First-principles data

Formula, Symmetry, Case, Functional, Remark, Result
Sr5Au4Sn, P4/mmm, -, r²SCAN, -, unscreened intraband plasma energy 4.66 eV; lowest principal unscreened plasma frequency 3.21 eV; lowest-energy plasmon 2.65 eV; above-plasmon transparency window width 0.00 eV; plasmonic FOM (−Re ε/Im ε) at 633 nm 1.0; solar absorptance of an opaque sample 37 %
monoclinic Ca3NiZn, C2/m, -, r²SCAN, -, real permittivity ε′ at 633 nm -8.1; imaginary part of the dielectric constant at a wavelength of 633 nm 10
orthorhombic AgGaO2, Pna21, -, r²SCAN, "By 300 K the gap moves by over half of itself, which is too much for a theory of second order", explicit (electron-phonon) part of the temperature derivative of the energy gap at 300 K -0.90 meV/K; zero-point vibrational correction to the bandgap without lattice expansion -335 meV; constant-volume vibrational band-gap renormalisation at 300 K -518 meV
Ge2SiS6, Ibam, -, HSE06, -, "calculated smallest direct band-gap energy Eg,dir 2.98 eV"
chalcopyrite CuAlSe2, -, +1% uniaxial strain along [001], HSE06, -, mean ε_trans -0.395 %
K3Ca2UTe6, C2/m, at 300 K, r2SCAN+rVV10, -, frequency at 50% cumulative lattice thermal conductivity for 100 nm grains 42 cm-1; frequency at 90% cumulative lattice thermal conductivity for 100 nm grains 77 cm-1
tetragonal RuCuAl4, P4/mmm, "+2.25% biaxial strain in the (001) plane, other dimensions held", PBEsol, -, calculated Eg 0.00 eV
orthorhombic La2Rh3Sn5, Ibam, isolated Cu impurity, r²SCAN, it replaces Rh; with a chemical potential of -0.9 eV for the replaced atom, solution energy E_sol (elemental solute reference) -0.05 eV
orthorhombic BaAg2GeTe4, I222, -, r2SCAN+rVV10, -, solar absorptance of an opaque sample 69 %; T_lum (film thickness 10 nm) 43 %; hyperbolic bandwidth 0.00 eV; average interband ε₂ between 800 and 2500 nm 1.0
tetragonal ZrOTe, P4/nmm, at 600 K, r2SCAN+rVV10, -, a-axis κph within one 100 nm crystallite 4.9 W m-1 K-1; lattice thermal conductivity along the b axis within a single 100 nm grain 4.9 W m-1 K-1; c-axis lattice thermal conductivity of a single 100 nm grain 0.43 W m-1 K-1
orthorhombic Sr2SnTe3, Immm, electron transport, HSE06+SOC, -, S at carrier concentration 1e+18 cm⁻³ and T = 300 K -487 μV K⁻¹; S at carrier concentration 1e+19 cm⁻³ and T = 300 K -291 μV K⁻¹; S at carrier concentration 1e+20 cm⁻³ and T = 300 K -110 μV K⁻¹; S at carrier concentration 1e+21 cm⁻³ and T = 300 K -23 μV K⁻¹
Ti2Ir2BiAs, Pm, "Te on As's site, site 1b at 0.62 0.5 0.39, in the growth that favours it most", r2SCAN with HSE06 band edges, further charges may be stable, formation energy with the Fermi level at midgap 0.12 eV
monoclinic Ca2Ni2Ge2N, C2/m, -, r²SCAN, -, first-neighbor distance r(Ni–N) 1.80 Å; first-neighbor distance r(Ni–Ge) 2.33 Å; first-neighbor distance r(Ca–N) 2.52 Å
monoclinic Sr3P14, P21/c, at 600 K, r²SCAN, -, median mean free path of heat-carrying phonons 2.6 nm; median velocity of the phonons responsible for heat conduction 1.5 km/s; τ_median of heat-conducting phonons 1.8 ps
tetragonal TaAgAl, P4/nmm, -, rMS-RPBEl, -, electronic DOS in a window of about ±0.2 eV centered on the Fermi energy 0.472 states/eV per atom
monoclinic LaAu3Ge, Cm, "(10-1) facet, terminated by Au over 2 Au and, on the other side, terminated by Ge over La", r²SCAN, -, average surface energy of the two slab faces 0.79 J/m^2; mean tensile surface stress averaged over in-plane directions 1.0 N/m